First-principles data

Task: estimate the r2SCAN with HSE06 band edges result for the crystalline Sr/Al2O3 interface (remark: a learned potential made the glass; doubtful).
Answer: hole Schottky barrier 5.252 eV

Q: What does r2SCAN with HSE06 band edges give for the crystalline ZrN/HfSiO4 interface (remark: a learned potential made the glass; doubtful)?
A: The hole Schottky barrier is 5.00 eV.

Q: What does r2SCAN with hybrid band edges give for amorphous Ba0.9La0.1O1.05 on GaN (remark: a learned potential made the glass)?
A: The valence band offset (VBO, barrier for holes) is -0.142 eV.

Task: estimate the r2SCAN with hybrid band edges result for amorphous Hf0.8Al0.2O1.16N0.5 on GaN (remark: a learned potential made the glass).
Answer: valence band offset (VBO, barrier for holes) 0.17 eV

Q: What does r2SCAN+rVV10 with HSE06 band edges give for sillenite Bi12GeO20(110) with a monoclinic CoGe(100) overlayer (remark: this method failed a lab check: a barrier's change between two metals on one substrate)?
A: The hole Schottky barrier is 2.36 eV.

Task: estimate the r2SCAN with HSE06 band edges result for the Hf3Nb/HfO2 interface (remark: a learned potential made the glass; doubtful).
Answer: hole Schottky barrier 4.30 eV

Q: What does r2SCAN with hybrid band edges give for the 4H-SiC–Zr0.8Ti0.2O1.45N0.36 interface (remark: a learned potential made the glass)?
A: The valence band offset (VBO, barrier for holes) is 1.263 eV.

Task: estimate the r2SCAN with HSE06 band edges result for the Sn/SiO2 interface (remark: a learned potential made the glass; doubtful).
Answer: hole Schottky barrier 5.11 eV

Task: estimate the r2SCAN with HSE06 band edges result for the Al3Zr/SiO2 interface (remark: a learned potential made the glass; doubtful).
Answer: hole Schottky barrier 5.21 eV

Task: estimate the r2SCAN with HSE06 band edges result for the AuTa/SiO2 interface (remark: a learned potential made the glass; doubtful).
Answer: hole Schottky barrier 4.93 eV

Task: estimate the r2SCAN+rVV10 with HSE06 band edges result for 1L BiOBr on a Sb(01-12) electrode (remark: this method failed a lab check: a barrier's change between two contacts, against spectra).
Answer: hole Schottky barrier 3.391 eV

Q: What does r2SCAN with HSE06 band edges give for the crystalline HfC/Al2O3 interface, with 7 interfacial O atoms per nm² (remark: a learned potential made the glass; doubtful)?
A: The hole Schottky barrier is 4.167 eV.

Task: estimate the r2SCAN with HSE06 band edges result for crystalline HfW on amorphous Al2O3 with 7 O/nm² between them (remark: a learned potential made the glass; doubtful).
Answer: hole Schottky barrier 4.626 eV

Q: What does r2SCAN with HSE06 band edges give for the largely disordered Pb3Nb/Al2O3 interface, with 2 interfacial O atoms per nm² (remark: a learned potential made the glass; doubtful)?
A: The hole Schottky barrier is 3.721 eV.

Task: estimate the r2SCAN with HSE06 band edges result for the Al3Ti/SiO2 interface (remark: a learned potential made the glass; doubtful).
Answer: hole Schottky barrier 5.364 eV

Task: estimate the r2SCAN with HSE06 band edges result for the crystalline YZrN2/HfO2 interface (remark: a learned potential made the glass; doubtful).
Answer: hole Schottky barrier 4.627 eV

Task: estimate the r2SCAN with HSE06 band edges result for the largely disordered Mo3Y/HfO2 interface, with 7 interfacial O atoms per nm² (remark: a learned potential made the glass; doubtful).
Answer: hole Schottky barrier 4.431 eV

Q: What does r2SCAN with hybrid band edges give for the GaN–Ho0.9Hf0.1O1.55 interface (remark: a learned potential made the glass; 4f levels left out)?
A: The valence band offset (VBO, barrier for holes) is 1.315 eV.

Task: estimate the r2SCAN with hybrid band edges result for the GaN–Al0.8Sm0.2O1.5 interface (remark: a learned potential made the glass; 4f levels left out).
Answer: valence band offset (VBO, barrier for holes) 1.394 eV

Q: What does r2SCAN with HSE06 band edges give for the largely disordered Be3Ni/ZrO2 interface, with 4.5 interfacial O atoms per nm² (remark: a learned potential made the glass; doubtful)?
A: The hole Schottky barrier is 4.164 eV.

Q: What does r2SCAN with HSE06 band edges give for crystalline Ta3Ti on amorphous ZrO2 with 7 O/nm² between them (remark: a learned potential made the glass; doubtful)?
A: The hole Schottky barrier is 3.952 eV.

Task: estimate the r2SCAN with HSE06 band edges result for the PtY/ZrO2 interface (remark: a learned potential made the glass; doubtful).
Answer: hole Schottky barrier 4.23 eV

Task: estimate the r2SCAN with hybrid band edges result for the GaN–Nb0.7Zr0.3O2.01N0.22 interface (remark: a learned potential made the glass).
Answer: valence band offset (VBO, barrier for holes) 0.764 eV

Q: What does r2SCAN with HSE06 band edges give for Y3Bi on amorphous ZrO2 (remark: a learned potential made the glass; doubtful)?
A: The hole Schottky barrier is 4.36 eV.

Q: What does r2SCAN with HSE06 band edges give for the crystalline Hf3TiC4/Al2O3 interface, with 2 interfacial O atoms per nm² (remark: a learned potential made the glass; doubtful)?
A: The hole Schottky barrier is 4.845 eV.

Task: estimate the r2SCAN+rVV10 with HSE06 band edges result for 1L Bi2Se3 on a HfTe2 electrode (remark: this method failed a lab check: a barrier's change between two contacts, against spectra).
Answer: hole Schottky barrier 1.371 eV

Q: What does r2SCAN with HSE06 band edges give for the largely disordered RuZr/HfO2 interface, with 7 interfacial O atoms per nm² (remark: a learned potential made the glass; doubtful)?
A: The hole Schottky barrier is 4.281 eV.

Q: What does r2SCAN with HSE06 band edges give for the NbSi3/ZrO2 interface (remark: a learned potential made the glass; doubtful)?
A: The hole Schottky barrier is 4.00 eV.

Task: estimate the r2SCAN with HSE06 band edges result for the Ti/SiO2 interface (remark: a learned potential made the glass; doubtful).
Answer: hole Schottky barrier 5.496 eV

Q: What does r2SCAN with hybrid band edges give for amorphous Ti0.7Si0.3O1.22N0.52 on GaN (remark: a learned potential made the glass)?
A: The valence band offset (VBO, barrier for holes) is 0.165 eV.

Q: What does r2SCAN with HSE06 band edges give for the CdNi/HfO2 interface (remark: a learned potential made the glass; doubtful)?
A: The hole Schottky barrier is 4.03 eV.

Q: What does r2SCAN with hybrid band edges give for the 4H-SiC–LuYO3 interface (remark: a learned potential made the glass)?
A: The valence band offset (VBO, barrier for holes) is 2.638 eV.